Computed values

| Compound | Symmetry | Theory | Remark | Result |
|---|---|---|---|---|
| tetragonal intermetallic Ti4Fe | I4/mmm, #139 | r2SCAN meta-GGA | - | conventional cell volume 154.2 Å³; number of atoms in the cell 10 |
| cubic intermetallic CdScRhPt | F-43m, #216 | LAK | - | unit cell volume 283.3 Å³; number of formula units Z 4 |
| Pb2SeS | C2/m | r2SCAN meta-GGA | - | cell volume 448.5 Å³; number of atoms in the cell 16; volume per atom 28.03 Å³ |
| tetragonal CdZnGeSiAs4 | I-4, #82 | HISS | - | unit cell volume 367.5 Å³; number of formula units Z 2 |
| orthorhombic CoNiSi2 (cobalt nickel silicide) | Pmc21, #26 | r2SCAN-L | - | unit cell volume (8 atoms) 94.64 Å³ |
| tetragonal RaCu2O4 (radium copper oxide) | I41/a, #88 | r2SCAN meta-GGA | - | volume of the unit cell (Z = 4) 389.8 Å³ |
| monoclinic In4Sc2Na3K3O12 | C2/m, #12 | r2SCAN meta-GGA | - | cell volume V 632.2 Å³; number of formula units Z 2 |
| Sr2CuWO6 | I4/m | r2SCAN meta-GGA | - | volume of the conventional unit cell (Z = 2) 249.8 Å³; volume per atom 12.49 Å³ |
| tetragonal Cd2GeSe4 | I-42m, #121 | HSE06 hybrid DFT | - | unit cell volume 406.7 Å³; number of atoms in the cell 14; volume per atom 29.05 Å³ |
| wurtzstannite silver zinc tin sulfide | - | r2SCAN meta-GGA | - | unit cell volume 367.5 Å³; number of formula units Z 2 |
| cubic zirconium tungstate (ZrW2O8) | P213, #198 | HSE06 hybrid DFT | - | cell volume V 778.4 Å³; number of formula units Z 4 |
| spinel MgV2O4 | Fd-3m | r2SCAN meta-GGA | not the ground state | cell volume V (56 atoms) 590.8 Å³ |